When Mg5Rh4Pd in No. 123 is calculated with DFT-r2SCAN, the Mg–Rh nearest-neighbor distance is 2.66 Å and the Mg–Pd nearest-neighbor distance is 2.73 Å.

We ran r2SCAN+rVV10 on Pa2SBr2 in R-3m and found that its Pa–S nearest-neighbor distance is 2.70 Å and its Pa–Br nearest-neighbor distance is 2.99 Å.

When Ru5Pt2Ni in R-3m is calculated with DFT-r2SCAN, the formation energy per atom is 0.40 eV atom⁻¹.

When C14H16N4O3 in P-1 is calculated with r2SCAN+rVV10, the formation energy per atom is -0.24 eV atom⁻¹.

We ran PET-MAD-S 1.6 (machine-learned potential) on Ti2SiN in No. 194 (remark: without LO-TO splitting) and found that its highest optical phonon frequency at Γ is 560 1/cm.

When TaI2Cl2 in Immm is calculated with r2SCAN+rVV10, the E_hull is 0.0 meV/atom, the cohesive energy is 3.89 eV atom⁻¹, the density is 5.57 g/cm³ and the SOC-corrected formation energy is -1.102 eV atom⁻¹.

We ran DFT-r2SCAN on a (010)-oriented Ni3Sn surface in No. 59 (top layer a half layer of Ni, then NiSn) and found that its outward shift δz of outer Ni atoms with respect to mid-slab is -0.33 Å.

We ran r2SCAN+rVV10 on Ra2Cu2PaSe5 in No. 12 and found that its absolute local spin moment on Pa including SOC is 0.72 μ_B.

When Hf3Zr3PdSb2 in No. 189 (biaxially strained by +4.5% in the (0001) plane) is calculated with DFT-PBEsol, the density of states within about 0.2 eV of the Fermi energy is 0.592 states/eV per atom, the E_strained − E_unstrained is 57.94 meV/atom and the average in-plane stress (σ_xx + σ_yy)/2 (tensile > 0) is 9.288 GPa.

When Nb5MnRu10B4 in No. 83 is calculated with DFT-r2SCAN, the shear elastic modulus is 150 GPa, the modulus of elasticity is 380 GPa, the Poisson ratio is 0.27, the density is 10 g/cm³, the bulk modulus −V(∂P/∂V) is 275 GPa and the universal anisotropy index (5G_V/G_R + K_V/K_R − 6) is 0.03.

When Hf3Te2 in No. 139 is calculated with r2SCAN+rVV10, the exfoliation energy normalised by in-plane area is 28.0 meV Å⁻², the energy cost per atom of exfoliating a layer is 76 meV/atom, the N(E_F) of the monolayer is 0.36 per eV per atom, the monolayer work function is 4.08 eV and the geometric thickness of one layer (without vdW radii) is 6.05 Å.

We ran DFT-r2SCAN on VRu2Ir in Amm2 and found that its V 3d projected DOS at the Fermi level (states/eV per V atom) is 1.02, its Ru 4d projected DOS at the Fermi level (states/eV per Ru atom) is 0.93 and its Ir 5d projected DOS at the Fermi level (states/eV per Ir atom) is 0.56.

We ran HSE06+BSE on CI3F3Si in No. 12 (under 3 GPa) and found that its exciton binding energy (lowest direct state) is 0.974 eV and its RI at 589 nm (incl. excitons) is 2.037.

We ran r2SCAN+rVV10 on beta-NaOH·4H2O and found that its average Bader volume of Na is 8.1 Å3, its average Bader volume of O is 18.9 Å3 and its average Bader volume of H is 2.0 Å3.

We ran r2SCAN+U+rVV10 on CsMoH2Br8 in P-1 and found that its net spin moment is 0.08 μB per atom.

We ran DFT-r2SCAN on Fe6IrGe in P4/mmm and found that its ε″ (interband, 0.5 eV) is 74, its ε″ (interband, 0.75 eV) is 59, its ε″ (interband, 1 eV) is 43, its ε″ (interband, 1.25 eV) is 38, its ε″ (interband, 1.5 eV) is 28 and its ε″ (interband, 2 eV) is 21.

We ran vdW-DF2 on ZnSO4·7H2O in P212121 and found that its incompressibility is 26 GPa.

We ran DFT-r2SCAN on CuMg2IrO6 in No. 1 and found that its shear elastic modulus is 68.8 GPa, its modulus of elasticity is 180 GPa, its Poisson ratio is 0.30, its density is 6.47 g/cm³, its bulk modulus −V(∂P/∂V) is 146 GPa and its universal anisotropy index (5G_V/G_R + K_V/K_R − 6) is 0.57.

We ran DFT-r2SCAN on ErMn6Sn6 in No. 191 and found that its n(Sn 5p) per atom summed over filled states is 3.0 and its occupied Sn 5p band center relative to the Fermi level is -3.27 eV.

When Ga3InN3As in No. 156 is calculated with DFT-r2SCAN, the lowest zone-centre optic mode frequency (negative when imaginary) is 35.71 1/cm.

When NaGeWO5 in No. 15 is calculated with r2SCAN+U, the n(Ge 4s) per atom summed over filled states is 0.5, the occupied Ge 4s band center relative to the valence band maximum is -9.26 eV, the n(Ge 4p) per atom summed over filled states is 0.9, the occupied Ge 4p band center relative to the valence band maximum is -6.18 eV, the n(W 5d) per atom summed over filled states is 3.2 and the occupied W 5d band center relative to the valence band maximum is -5.28 eV.

We ran DFT-r2SCAN on Ca3Zn3Ga2 in No. 63 and found that its hyperbolic bandwidth is 0.00 eV and its average interband ε₂ between 800 and 2500 nm is 34.

We ran DFT-r2SCAN on Y2RhPtSi4 in No. 38 and found that its unscreened free-carrier plasma energy ħω_p is 5.04 eV, its minimum unscreened plasma energy over polarizations is 3.00 eV, its lowest plasmon energy ħω_pl is 17.17 eV, its fraction of incident sunlight absorbed by an opaque specimen is 42 %, its visible transmittance T_vis at a film thickness of 10 nm is 30 % and its hyperbolic bandwidth is 0.00 eV.

When La3PdO6 in R-3 (at 600 K) is calculated with DFT-r2SCAN, the heat-carrier mean free path (median) is 29 nm, the median velocity of the phonons responsible for heat conduction is 2.7 km s⁻¹ and the thermal-conductivity-weighted median phonon lifetime is 8.8 ps.